compound  space group  system  functional  remark  result
terbium nickel bromide (Tb₆NiBr₁₀)  P-1, triclinic  -  r2SCAN+rVV10  -  mean Bader basin volume (Tb) 18.0 Å³; mean Bader basin volume (Ni) 29.2 Å³; mean Bader basin volume (Br) 37.4 Å³
Sc2CrCo3  P63/mmc  -  r2SCAN  -  net moment 0.57 μB/atom
lithium ruthenium oxide (Li₆Ru₂O₇)  P-1, triclinic  -  r2SCAN with spin–orbit coupling  -  spin magnetisation 0.34 T
P63/mmc Mg(0001) on R-3c AlF3(0001)  -  -  r2SCAN+rVV10  -  shortest distance across 1.96 Å; interface dipole -2.46 eV
zinc-blende GaAs  F-43m  B on Ga's site next to N on As's site  HSE06  B_Ga–N_As(-2) has rearranged away from the named sites  metastable transition level above valence band (-1/-2) 0.45 eV; metastable transition level below conduction band (-1/-2) 0.90 eV
CsScMo2O8  P-3m1  -  HSE06  -  theoretical least direct gap 5.21 eV
silver hafnium selenide (Ag₄HfSe₄)  I-42m, tetragonal  -  r2SCAN+rVV10  -  energy of formation -0.50 eV/atom
MgHg3Se4  P-43m  (110) surface, ending in MgHgSe2 over Hg2Se2, from the bulk band edges  HSE06  -  surface ionization energy 5.97 eV
MgIn₂SiP₄  I-42m, tetragonal  -  r2SCAN+rVV10  -  net moment 0.00 μB/atom
intermetallic Ta₂V₃Cu  P6₃/mmc, hexagonal  -  r2SCAN  -  volume 14.6 Å³/atom
BaLaAuSi3  Fmmm  -  r2SCAN  -  interband ε2 (3 eV) 15; interband ε2 (5 eV) 8.5
Cs2RbTlF6  Fm-3m  -  r2SCAN  -  field gradient Vzz (Cs) 0.00 ×10²¹ V/m²; field gradient Vzz (Rb) 0.00 ×10²¹ V/m²; field gradient Vzz (Tl) 0.00 ×10²¹ V/m²; field gradient Vzz (F) 8.05 ×10²¹ V/m²; field gradient's asymmetry (F) 0.00
barium platinum zinc germanide (Ba₂Pt₄ZnGe₃)  P-4m2, tetragonal  -  r2SCAN  -  energy of formation -0.79 eV/atom
indium gallium zinc oxide (InGaZnO₄)  P2/m, monoclinic  Hf-Si pair (Hf_In–Si_Ga), alloy with ordered site occupancy  PBE0  -  binding energy (positive if they attract) (Hf_In(+1) + Si_Ga(+1) → Hf_In–Si_Ga(+2)) -0.13 eV
Ra₂Am(BO₃)₂  C2/m, monoclinic  -  r2SCAN  -  site moments (Am) 6.17 μB
K3(CO3)F  R-3c  electrons  r2SCAN with spin–orbit coupling  -  Seebeck coefficient at 300 K (doping 1e+18 per cm³) -424 μV/K; Seebeck coefficient at 300 K (doping 1e+19 per cm³) -232 μV/K; Seebeck coefficient at 300 K (doping 1e+20 per cm³) -79 μV/K
Ni₂CoTi₃(PO₄)₆  P1, triclinic  -  r2SCAN+U  -  shear modulus 61.5 GPa; Young's modulus 161 GPa; Poisson ratio 0.31; density 3.43 g/cm³; hydrostatic bulk modulus 140 GPa; universal anisotropy index 0.07
MoFe4Ir7  R3m  -  r2SCAN  -  density 16.78 g/cm³; cohesive energy 6.27 eV/atom; states at Fermi level 1.06 per eV per atom
bismuth nickel oxide (Bi₃NiO₆)  P-1, triclinic  -  r2SCAN+U+rVV10  -  energy of formation -1.24 eV/atom
Ca3AlN3  P21/c  -  r2SCAN  -  elastic constant (C46) 10.3 GPa
intermetallic Mg₄Rh₃Pt  I4/mmm, tetragonal  -  r2SCAN  -  states at the Fermi level 0.41 per eV per atom
copper cobalt chromium sulfide (CuCoCr₄S₈)  F-43m, cubic  -  r2SCAN  -  density of states within about 0.4 eV of the Fermi level 0.282 states/eV per atom; spin polarisation near the Fermi level 82.44 %; largest spin moment on one atom 2.886 μB
Na2LiP7  P-1  temperature: 300  Boltzmann equation in PET-MAD, on a structure that the potential relaxed and DFT didn't  -  mean lattice thermal conductivity at 300 K by the Boltzmann equation in a learned potential 0.69 W/(m K); lattice thermal conductivity in its best direction at 300 K by the Boltzmann equation in a learned potential 0.92 W/(m K); lattice thermal conductivity in its worst direction at 300 K by the Boltzmann equation in a learned potential 0.49 W/(m K); ratio of the best direction's lattice thermal conductivity to the worst's at 300 K by the Boltzmann equation in a learned potential 1.86; mean lattice thermal conductivity with one isotope of each element at 300 K by the Boltzmann equation in a learned potential 0.69 W/(m K); mean width of the phonons, as a share of their frequency, at 300 K by the Boltzmann equation in a learned potential 5.80 %
HgCdSe2  R3m  -  r2SCAN+rVV10  -  nearest neighbours (Cd–Se) 2.64 Å; nearest neighbours (Hg–Se) 2.66 Å